[PET-MAD-S 1.6 (machine-learned potential)] Cu2Al2STe3 (C2): unit cell volume (16 atoms) = 397.3 Å³
[PBEsol] MoCo4 (C2/m, monoclinic): unit cell volume (10 atoms) = 110.8 Å³
[GFN1-xTB (tight binding)] ZrCo6Si6 (P6/mmm, hexagonal): volume of the conventional unit cell (13 atoms) = 164.3 Å³
[PET-MAD-S 1.6 (machine-learned potential)] WP (P-6m2, hexagonal): cell volume V = 29.03 Å³, number of formula units Z = 1, volume per atom = 14.52 Å³
[PET-OMat-S (machine-learned potential)] Zr3CN (R-3, rhombohedral): unit cell volume (hexagonal axes) = 449.3 Å³, number of atoms in the cell = 30
[r²SCAN+D4] Nd4C2O (R-3m): cell volume V (hexagonal axes) = 448.4 Å³, number of atoms in the cell = 21
[r²SCAN] SrIrNiB2 (I-4m2): conventional cell volume (Z = 2) = 149.2 Å³
[PBE] Mg2AsCl (R-3m): cell volume (hexagonal axes) = 264.1 Å³, number of formula units Z = 3
[PBEsol] La6N2O2Se3S (Cm, monoclinic): cell volume V = 647.6 Å³, number of formula units Z = 2
[PET-OMAD-S (machine-learned potential)] Zr4C3N (R-3m): cell volume (hexagonal axes, 24 atoms) = 299.8 Å³, volume per atom = 12.49 Å³
[SevenNet-l3i5 (machine-learned potential)] CuScO2 (R3m, rhombohedral): unit cell volume (hexagonal axes, 12 atoms) = 155.7 Å³, volume per atom = 12.97 Å³
[r²SCAN+SOC] Cs3Na3As2 (R-3m, rhombohedral): conventional cell volume (hexagonal axes) = 979.3 Å³, number of formula units Z = 3